Calculated properties

## Sc₃CoIn₂ in P4/mmm
r2SCAN meta-GGA results
remark: doubtful
volume of the conventional unit cell: 121.5 Å³
number of formula units Z: 1

## YPtP2 in I-4m2
DFT-LDA results
unit-cell volume: 142.9 Å³
number of formula units Z: 2

## K2Sr2Ge2O7 in P-3
GGA-PBEsol results
cell volume V (13 atoms): 235.0 Å³

## Sc₃MnC₄ in Immm
r2SCAN meta-GGA results
unit-cell volume (Z = 2): 182.6 Å³
volume per atom: 11.41 Å³

## Fe2Pd in Fd-3m
r2SCAN meta-GGA results
volume of the unit cell: 312.7 Å³
number of atoms in the cell: 24
volume per atom: 13.03 Å³

## Sr₂Mg₂Au₂Si₃Ge in C2
r2SCAN meta-GGA results
volume of the unit cell (20 atoms): 415.3 Å³

## Sr₂MgBi₂ in Cmc2₁
PET-OMat-S (machine-learned potential) results
volume of the conventional unit cell: 732.0 Å³
number of atoms in the cell: 20
volume per atom: 36.60 Å³

## Cu13Al3 in P4/mmm
r2SCAN meta-GGA results
volume of the unit cell: 190.7 Å³
number of atoms in the cell: 16

## Pd₃Te₂ in Cmcm
r2SCAN meta-GGA results
cell volume (20 atoms): 396.6 Å³

## Zn₂NH in Fddd
PET-MAD-S 1.6 (machine-learned potential) results
unit cell volume (32 atoms): 326.0 Å³

## HfZrC₂ in R3̄m
GGA-PBEsol results
unit cell volume (hexagonal axes): 149.7 Å³
number of formula units Z: 3
volume per atom: 12.47 Å³

## FeCo₈Ni₃ in P3̄1m
r2SCAN meta-GGA results
cell volume V: 129.1 Å³
number of formula units Z: 1

## RuB in P63/mmc
DFT-LDA results
conventional cell volume (Z = 2): 39.51 Å³

## LiNbO3-type ZnSnO3 in R3c
r2SCAN meta-GGA results
unit cell volume (hexagonal axes): 337.2 Å³
number of formula units Z: 6
volume per atom: 11.24 Å³

## CuHg₂AlS₄ in I4̄2m
GGA-PBEsol results
volume of the unit cell (Z = 2): 342.5 Å³

## MgCdSe2 in P-4m2
r2SCAN meta-GGA results
unit cell volume: 109.8 Å³
number of atoms in the cell: 4